Computed values

Task: estimate the r2SCAN+rVV10 with HSE06 band edges result for Sr3Sn2O7(100) on top of SiGe(110).
Answer: valence band offset of the film with respect to the substrate -3.12 eV and conduction band offset of the film with respect to the substrate 0.00 eV

Task: estimate the r²SCAN result for Au5Ge2Sb2 (space group C2/m, no. 12).
Answer: absolute value of the nuclear quadrupole coupling constant of antimony 124 MHz and maximum antimony nuclear quadrupole resonance (NQR) frequency 35.9 MHz

Q: What does r2SCAN+U+rVV10 shifted to the HSE06 gap give for CsCoSbCl6 (space group P312, no. 149)?
A: The long-wavelength refractive index is 1.83, the electronic dielectric constant is 3.34, the index of refraction at 589 nm is 1.88, the long-wavelength birefringence is 0.046, the birefringence value (Δn) at λ = 589 nm is 0.056 and the V-number is 19.

Task: estimate the DD-RSH-CAM result for a Sb-on-Al antisite in ordered AlSb0.5As0.5 (space group I-42d, no. 122).
Answer: transition level ε(2+/+) measured from the VBM 0.76 eV and transition level ε(2+/+) measured down from the CBM 1.15 eV

Task: estimate the r²SCAN result for SrThN2 (space group R-3m).
Answer: V/N 18.3 A^3/atom

Q: What does r2SCAN + spin-orbit coupling give for holes in BaSr3Si2 (space group Pmc21) (remark: The undoped crystal's own electrons and holes change the coefficient by 10 μV/K or more up to 10¹⁹ per cm³ at 600 K and up to 10²⁰ at 900 K, and the second set's often at heavier doping and lower temperature too. Those values, of which some even have their sign reversed, hang on the gap, and on giving electrons and holes the same relaxation time. r2SCAN usually makes a gap too narrow. HSE06 gives these bands a gap of 0.56 eV)?
A: The Seebeck coefficient S at T = 300 K and doping concentration 1e+18 cm⁻³ is 418 μV K⁻¹, the Seebeck coefficient S at T = 300 K and doping concentration 1e+19 cm⁻³ is 227 μV K⁻¹ and the Seebeck coefficient S at T = 300 K and doping concentration 1e+20 cm⁻³ is 76 μV K⁻¹.

Task: estimate the r2SCAN+rVV10 result for Li2PuSnBr8 (lithium plutonium tin bromide) (space group P-1, no. 2).
Answer: calculated lowest direct bandgap 0.30 eV

Task: estimate the DFT-LDA result for Sc3Au2Zn intermetallic (space group P4/mmm, no. 123).
Answer: DOS within ~0.2 eV of EF 0.773 states/eV per atom

Task: estimate the r²SCAN result for Ra2LaIrO6 (radium lanthanum iridium oxide) (space group Fm-3m, no. 225).
Answer: Ra 6d contribution to N(EF) in states per eV per Ra atom 0.060, La 5d contribution to N(EF) in states per eV per La atom 0.13, La 4f contribution to N(EF) in states per eV per La atom 0.043, Ir 5d contribution to N(EF) in states per eV per Ir atom 1.81 and O 2p contribution to N(EF) in states per eV per O atom 0.18

Task: estimate the r²SCAN result for Zn2InNO2 (space group Cmc21, no. 36).
Answer: lowest optical phonon frequency at Γ (imaginary shown as negative) 89.33 1/cm, lattice thermal conductivity at 300 K, averaged over x, y and z 23.30 W m⁻¹ K⁻¹ and direction-averaged lattice contribution to the thermal conductivity at 300 K with every element isotopically pure 24.42 W m⁻¹ K⁻¹

Q: What does r2SCAN with HSE06 band edges give for a Mg atom occupying an Y lattice site in NaY(PO4)F (space group C2/m, no. 12) (in the growth environment that most promotes this defect) (remark: further charges may be stable)?
A: The energy of defect formation with the Fermi level at the gap centre is 0.35 eV.

Task: estimate the r²SCAN result for the (103) surface of NdRu2Ge2 (space group I4/mmm) (ending in Ru over Ge).
Answer: shift of the outer Ru atoms toward the vacuum, relative to the slab midplane -0.15 angstrom

Task: estimate the r²SCAN result for Fe6Pd12Cu intermetallic (space group R-3, no. 148).
Answer: E_form -0.12 eV per atom

Q: What does r2SCAN+rVV10 with HSE06 band edges give for an As atom occupying a Se lattice site in monoclinic InSe (in the growth environment that most promotes this defect)?
A: The energy of defect formation with the Fermi level at the gap centre is 0.78 eV.

Task: estimate the r2SCAN+rVV10 with HSE06 band edges result for F on Se's site in beta-GaSe (space group P63/mmc) (in the growth that favours it most).
Answer: energy of defect formation with the Fermi level at the gap centre 1.68 eV

Q: What does r2SCAN+rVV10 give for C13H12Br2N4OZn (space group P-1)?
A: The calculated lowest direct bandgap is 1.85 eV.

Task: estimate the r2SCAN+rVV10 result for SbAsO4 (space group P21/m).
Answer: Bader volume averaged over Sb sites 18.6 Å^3, Bader volume averaged over As sites 7.7 Å^3 and Bader volume averaged over O sites 15.3 Å^3

Task: estimate the r²SCAN result for Sr2MgAg3Al4 (space group P-4m2).
Answer: ρλ along the worst axis 19.4 ×10⁻¹⁶ Ω m²

Task: estimate the r²SCAN result for MgGa2SiAs4 (space group I-42m).
Answer: centre of the most intense infrared absorption band 245 1/cm, absolute infrared intensity of the most intense band 471 km/mol, sum of IR intensities 1951 km/mol and highest polar longitudinal optical phonon frequency 397 1/cm

Q: What does r²SCAN give for Ag6GeO4(SO4) (space group I41/amd, no. 141)?
A: The shear modulus G is 21.3 GPa, the elastic modulus (E) is 58.6 GPa, the Poisson ratio (ν) is 0.38, the mass per unit volume is 6.55 g/cm3, the bulk modulus B is 79.9 GPa and the Ranganathan–Ostoja-Starzewski anisotropy index is 0.33.

Task: estimate the r²SCAN result for MgTi4VC4N2 (space group P-3m1, no. 164).
Answer: net magnetic moment μ 0.01 μB/atom

Q: What does r2SCAN+rVV10 give for the NbGa3(101)/Pt3Te4(0001) interface?
A: The W_sep is 1.44 J/m², the shortest film–substrate distance is 2.60 angstrom and the contact potential difference V_CPD is -0.194 eV.

Task: estimate the r2SCAN+rVV10 result for TlYSiS4 (space group P21/m).
Answer: electron band mass 0.92 mₑ

Q: What does r2SCAN+U give for CoVO3 (cobalt vanadium oxide) (space group P-1, no. 2) (at a temperature of 300 K)?
A: The phonon frequency below which 50% of the heat is carried is 82 1/cm and the phonon frequency below which 90% of the heat is carried is 223 1/cm.

Task: estimate the DFT-LDA result for a (151) slab of ScGe2 (scandium germanide) (space group Cmcm, no. 63).
Answer: E_vac − EF 3.86 eV

Q: What does r²SCAN give for Ta3Ru2Rh (space group P4/mmm)?
A: The imaginary dielectric function ε2 (interband only) at 3 eV is 24 and the imaginary dielectric function ε2 (interband only) at 5 eV is 15.

Q: What does r2SCAN+U give for NaCa2GdFe4Ti8O24 (space group Pm, no. 6)?
A: The mass per unit volume is 4.86 g/cm3 and the decomposition energy ΔEd (compound minus competing phases) is 50 meV atom⁻¹.

Task: estimate the r2SCAN+U result for FeOF (space group Pmc21, no. 26).
Answer: elastic stiffness constant C11 299 GPa, elastic stiffness constant C12 118 GPa, elastic stiffness constant C13 111 GPa, elastic stiffness constant C22 280 GPa, elastic stiffness constant C23 39.7 GPa and elastic stiffness constant C33 255 GPa

Q: What does r2SCAN+rVV10 give for C13H20Br2O5 (space group P1, no. 1)?
A: The shortest H–O distance is 0.97 angstrom, the shortest C–H distance is 1.09 angstrom, the shortest C–O distance is 1.22 angstrom and the shortest C–Br distance is 1.96 angstrom.

Q: What does r²SCAN give for Sr4GeN4 (space group P21/c, no. 14) (at a temperature of 300 K)?
A: The cubic-to-harmonic force ratio in percent at classical thermal displacements is 17, the 100 × τ_4ph⁻¹/τ_total⁻¹ for heat-carrying modes is 7 and the percentage of κ_lat carried by phonon coherences is 21.

Task: estimate the G0W0@r2SCAN (with r2SCAN's spin-orbit coupling added) result for chalcopyrite AgGaSe2.
Answer: calculated direct bandgap Eg,dir (G0W0 with SOC) 1.46 eV and calculated minimum direct gap minus fundamental gap from G0W0 with spin-orbit coupling 0.00 eV

Task: estimate the HISS result for AlFeB2O6 (space group R-3, no. 148) (remark: not the ground state).
Answer: Debye temperature (elastic) 940.6 K